Formula	Space group	Case	Theory	Remark	Result
monoclinic magnesium metaborate (MgB2O4)	C2/c, #15	p-type transport	r2SCAN+SOC	-	Seebeck coefficient α for a doping density of 1e+18/cm³ at 900 K 864 μV K⁻¹; Seebeck coefficient α for a doping density of 1e+19/cm³ at 900 K 666 μV K⁻¹; Seebeck coefficient α for a doping density of 1e+20/cm³ at 900 K 467 μV K⁻¹; Seebeck coefficient α for a doping density of 1e+21/cm³ at 900 K 269 μV K⁻¹
triclinic Te3SeO8	P-1, #2	p-type transport	HSE06+SOC	-	Seebeck coefficient α for a doping density of 1e+18/cm³ at 900 K 756 μV K⁻¹; Seebeck coefficient α for a doping density of 1e+19/cm³ at 900 K 558 μV K⁻¹; Seebeck coefficient α for a doping density of 1e+20/cm³ at 900 K 359 μV K⁻¹; Seebeck coefficient α for a doping density of 1e+21/cm³ at 900 K 163 μV K⁻¹
hexagonal lithium peroxide (Li2O2)	P-6m2, #187	p-type transport	r2SCAN+SOC	-	Seebeck coefficient α for a doping density of 1e+18/cm³ at 900 K 837 μV K⁻¹; Seebeck coefficient α for a doping density of 1e+19/cm³ at 900 K 639 μV K⁻¹; Seebeck coefficient α for a doping density of 1e+20/cm³ at 900 K 441 μV K⁻¹; Seebeck coefficient α for a doping density of 1e+21/cm³ at 900 K 249 μV K⁻¹
trigonal barium orthothiophosphate (Ba3P2S8)	P-3m1, #164	conduction-band electrons	r2SCAN+SOC	-	Seebeck coefficient α for a doping density of 1e+18/cm³ at 900 K -576 μV K⁻¹; Seebeck coefficient α for a doping density of 1e+19/cm³ at 900 K -379 μV K⁻¹; Seebeck coefficient α for a doping density of 1e+20/cm³ at 900 K -194 μV K⁻¹; Seebeck coefficient α for a doping density of 1e+21/cm³ at 900 K -64 μV K⁻¹
monoclinic BiScS3	P21/m, #11	conduction-band electrons	HSE06+SOC	-	Seebeck coefficient α for a doping density of 1e+18/cm³ at 900 K -638 μV K⁻¹; Seebeck coefficient α for a doping density of 1e+19/cm³ at 900 K -441 μV K⁻¹; Seebeck coefficient α for a doping density of 1e+20/cm³ at 900 K -244 μV K⁻¹; Seebeck coefficient α for a doping density of 1e+21/cm³ at 900 K -56 μV K⁻¹
monoclinic Ba2ZnO3	C2/c, #15	conduction-band electrons	r2SCAN+SOC	-	Seebeck coefficient α for a doping density of 1e+18/cm³ at 900 K -564 μV K⁻¹; Seebeck coefficient α for a doping density of 1e+19/cm³ at 900 K -370 μV K⁻¹; Seebeck coefficient α for a doping density of 1e+20/cm³ at 900 K -203 μV K⁻¹; Seebeck coefficient α for a doping density of 1e+21/cm³ at 900 K -100 μV K⁻¹
Cu2CdSiSe2S2	C2	holes	r2SCAN+SOC	The undoped crystal's own electrons and holes change the coefficient by 10 μV/K or more up to 10¹⁸ per cm³ at 900 K, and the second set's often at heavier doping and lower temperature too. Those values hang on the gap, and on giving electrons and holes the same relaxation time. r2SCAN usually makes a gap too narrow. HSE06 gives these bands a gap of 1.85 eV	Seebeck coefficient α for a doping density of 1e+18/cm³ at 900 K 718 μV K⁻¹; Seebeck coefficient α for a doping density of 1e+19/cm³ at 900 K 595 μV K⁻¹; Seebeck coefficient α for a doping density of 1e+20/cm³ at 900 K 399 μV K⁻¹; Seebeck coefficient α for a doping density of 1e+21/cm³ at 900 K 211 μV K⁻¹
trigonal PtP2O6F2	P-3, #147	p-type transport	r2SCAN+SOC	The holes are so heavy that they may hop rather than move in bands, which the calculation assumes	Seebeck coefficient α for a doping density of 1e+18/cm³ at 900 K 882 μV K⁻¹; Seebeck coefficient α for a doping density of 1e+19/cm³ at 900 K 684 μV K⁻¹; Seebeck coefficient α for a doping density of 1e+20/cm³ at 900 K 485 μV K⁻¹; Seebeck coefficient α for a doping density of 1e+21/cm³ at 900 K 284 μV K⁻¹
monoclinic Y3ScS6	P21/m, #11	conduction-band electrons	r2SCAN+SOC	-	Seebeck coefficient α for a doping density of 1e+18/cm³ at 900 K -619 μV K⁻¹; Seebeck coefficient α for a doping density of 1e+19/cm³ at 900 K -423 μV K⁻¹; Seebeck coefficient α for a doping density of 1e+20/cm³ at 900 K -226 μV K⁻¹; Seebeck coefficient α for a doping density of 1e+21/cm³ at 900 K -59 μV K⁻¹
rhombohedral La6MoO12	R-3, #148	p-type transport	r2SCAN+SOC	The holes are so heavy that they may hop rather than move in bands, which the calculation assumes	Seebeck coefficient α for a doping density of 1e+18/cm³ at 900 K 852 μV K⁻¹; Seebeck coefficient α for a doping density of 1e+19/cm³ at 900 K 654 μV K⁻¹; Seebeck coefficient α for a doping density of 1e+20/cm³ at 900 K 455 μV K⁻¹; Seebeck coefficient α for a doping density of 1e+21/cm³ at 900 K 255 μV K⁻¹
orthorhombic N2H9InP2O8	Fdd2, #43	p-type transport	HSE06+SOC	The holes are so heavy that they may hop rather than move in bands, which the calculation assumes	Seebeck coefficient α for a doping density of 1e+18/cm³ at 900 K 844 μV K⁻¹; Seebeck coefficient α for a doping density of 1e+19/cm³ at 900 K 646 μV K⁻¹; Seebeck coefficient α for a doping density of 1e+20/cm³ at 900 K 447 μV K⁻¹; Seebeck coefficient α for a doping density of 1e+21/cm³ at 900 K 248 μV K⁻¹
orthorhombic NbIrS4	Pmn21, #31	conduction-band electrons	r2SCAN+SOC	The undoped crystal's own electrons and holes change the coefficient by 10 μV/K or more up to 10¹⁸ per cm³ at 300 K, up to 10¹⁹ at 600 K and up to 10²⁰ at 900 K, and the second set's often at heavier doping and lower temperature too. Those values hang on the gap, and on giving electrons and holes the same relaxation time. r2SCAN usually makes a gap too narrow. HSE06 gives these bands a gap of 0.85 eV	Seebeck coefficient α for a doping density of 1e+18/cm³ at 900 K -155 μV K⁻¹; Seebeck coefficient α for a doping density of 1e+19/cm³ at 900 K -174 μV K⁻¹; Seebeck coefficient α for a doping density of 1e+20/cm³ at 900 K -257 μV K⁻¹; Seebeck coefficient α for a doping density of 1e+21/cm³ at 900 K -134 μV K⁻¹
rhombohedral Ca2Hf7O16	R-3, #148	conduction-band electrons	r2SCAN+SOC	-	Seebeck coefficient α for a doping density of 1e+18/cm³ at 900 K -791 μV K⁻¹; Seebeck coefficient α for a doping density of 1e+19/cm³ at 900 K -592 μV K⁻¹; Seebeck coefficient α for a doping density of 1e+20/cm³ at 900 K -394 μV K⁻¹; Seebeck coefficient α for a doping density of 1e+21/cm³ at 900 K -194 μV K⁻¹
CaMgGeO4 olivine	-	p-type transport	r2SCAN+SOC	-	Seebeck coefficient α for a doping density of 1e+18/cm³ at 900 K 848 μV K⁻¹; Seebeck coefficient α for a doping density of 1e+19/cm³ at 900 K 650 μV K⁻¹; Seebeck coefficient α for a doping density of 1e+20/cm³ at 900 K 452 μV K⁻¹; Seebeck coefficient α for a doping density of 1e+21/cm³ at 900 K 255 μV K⁻¹
trigonal Bi4GeSe7	P-3m1, #164	p-type transport	HSE06+SOC	-	Seebeck coefficient α for a doping density of 1e+20/cm³ at 900 K 253 μV K⁻¹; Seebeck coefficient α for a doping density of 1e+21/cm³ at 900 K 114 μV K⁻¹
2H-gallium(II) sulfide	-	conduction-band electrons	HSE06+SOC	-	Seebeck coefficient α for a doping density of 1e+18/cm³ at 900 K -684 μV K⁻¹; Seebeck coefficient α for a doping density of 1e+19/cm³ at 900 K -486 μV K⁻¹; Seebeck coefficient α for a doping density of 1e+20/cm³ at 900 K -291 μV K⁻¹; Seebeck coefficient α for a doping density of 1e+21/cm³ at 900 K -118 μV K⁻¹
monoclinic KSe3	C2, #5	p-type transport	r2SCAN+SOC	The undoped crystal's own electrons and holes change the coefficient by 10 μV/K or more up to 10¹⁸ per cm³ at 600 K and up to 10¹⁹ at 900 K, and the second set's often at heavier doping and lower temperature too. Those values, of which some even have their sign reversed, hang on the gap, and on giving electrons and holes the same relaxation time. r2SCAN usually makes a gap too narrow. HSE06 gives these bands a gap of 1.12 eV	Seebeck coefficient α for a doping density of 1e+19/cm³ at 900 K 337 μV K⁻¹; Seebeck coefficient α for a doping density of 1e+20/cm³ at 900 K 252 μV K⁻¹; Seebeck coefficient α for a doping density of 1e+21/cm³ at 900 K 100 μV K⁻¹
tetragonal magnesium cobalt hydride	-	p-type transport	HSE06+SOC	-	Seebeck coefficient α for a doping density of 1e+18/cm³ at 900 K 705 μV K⁻¹; Seebeck coefficient α for a doping density of 1e+19/cm³ at 900 K 517 μV K⁻¹; Seebeck coefficient α for a doping density of 1e+20/cm³ at 900 K 320 μV K⁻¹; Seebeck coefficient α for a doping density of 1e+21/cm³ at 900 K 135 μV K⁻¹
monoclinic copper diphosphide (CuP2)	P21/c, #14	p-type transport	r2SCAN+SOC	The undoped crystal's own electrons and holes change the coefficient by 10 μV/K or more up to 10¹⁸ per cm³ at 900 K, and the second set's often at heavier doping and lower temperature too. Those values hang on the gap, and on giving electrons and holes the same relaxation time. r2SCAN usually makes a gap too narrow. HSE06 gives these bands a gap of 1.52 eV	Seebeck coefficient α for a doping density of 1e+18/cm³ at 900 K 504 μV K⁻¹; Seebeck coefficient α for a doping density of 1e+19/cm³ at 900 K 534 μV K⁻¹; Seebeck coefficient α for a doping density of 1e+20/cm³ at 900 K 341 μV K⁻¹; Seebeck coefficient α for a doping density of 1e+21/cm³ at 900 K 151 μV K⁻¹
orthorhombic MoP2O8	P21212, #18	conduction-band electrons	HSE06+SOC	The electrons are so heavy that they may hop rather than move in bands, which the calculation assumes	Seebeck coefficient α for a doping density of 1e+18/cm³ at 900 K -815 μV K⁻¹; Seebeck coefficient α for a doping density of 1e+19/cm³ at 900 K -616 μV K⁻¹; Seebeck coefficient α for a doping density of 1e+20/cm³ at 900 K -418 μV K⁻¹; Seebeck coefficient α for a doping density of 1e+21/cm³ at 900 K -217 μV K⁻¹
SrZnBi2	I4/mmm	holes	r2SCAN+SOC	The undoped crystal's own electrons and holes change the coefficient by 10 μV/K or more up to 10²⁰ per cm³ at 300 K, up to 10²¹ at 600 K and up to 10²¹ at 900 K, and the second set's often at heavier doping and lower temperature too. Those values, of which some even have their sign reversed, hang on the overlap, and on giving electrons and holes the same relaxation time. r2SCAN can close a real gap. HSE06 gives these bands no gap	Seebeck coefficient α for a doping density of 1e+18/cm³ at 900 K -51 μV K⁻¹; Seebeck coefficient α for a doping density of 1e+19/cm³ at 900 K -50 μV K⁻¹; Seebeck coefficient α for a doping density of 1e+20/cm³ at 900 K -44 μV K⁻¹; Seebeck coefficient α for a doping density of 1e+21/cm³ at 900 K 15 μV K⁻¹
monoclinic MgZn3W4O16	P2, #3	conduction-band electrons	r2SCAN+SOC	-	Seebeck coefficient α for a doping density of 1e+18/cm³ at 900 K -740 μV K⁻¹; Seebeck coefficient α for a doping density of 1e+19/cm³ at 900 K -542 μV K⁻¹; Seebeck coefficient α for a doping density of 1e+20/cm³ at 900 K -346 μV K⁻¹; Seebeck coefficient α for a doping density of 1e+21/cm³ at 900 K -163 μV K⁻¹
orthorhombic yttrium scandate (YScO3)	Pnma, #62	p-type transport	HSE06+SOC	-	Seebeck coefficient α for a doping density of 1e+18/cm³ at 900 K 767 μV K⁻¹; Seebeck coefficient α for a doping density of 1e+19/cm³ at 900 K 569 μV K⁻¹; Seebeck coefficient α for a doping density of 1e+20/cm³ at 900 K 373 μV K⁻¹; Seebeck coefficient α for a doping density of 1e+21/cm³ at 900 K 194 μV K⁻¹
HgCdS2	P-4m2	electrons	HSE06+SOC	-	Seebeck coefficient α for a doping density of 1e+18/cm³ at 900 K -373 μV K⁻¹; Seebeck coefficient α for a doping density of 1e+19/cm³ at 900 K -189 μV K⁻¹; Seebeck coefficient α for a doping density of 1e+20/cm³ at 900 K -67 μV K⁻¹